{"compound": "monoclinic CoLi2Cl4", "space_group": "P2/m", "method": "r²SCAN+U", "vibrational free energy at 50 K [meV/atom]": 34, "vibrational free energy at 100 K [meV/atom]": 31, "vibrational free energy at 200 K [meV/atom]": 15, "vibrational free energy at 298 K [meV/atom]": -12, "vibrational free energy at 600 K [meV/atom]": -137, "vibrational free energy at 1000 K [meV/atom]": -362}
{"compound": "HfNiBi", "space_group": "F-43m", "system": "-3% biaxial strain in the (110) plane", "method": "PBEsol+DMFT", "largest paramagnetic-state d-shell local moment at long times [μB]": 0.029, "largest equal-time local magnetic moment of any d shell [μB]": 0.968, "quasiparticle mass enhancement": 1.051}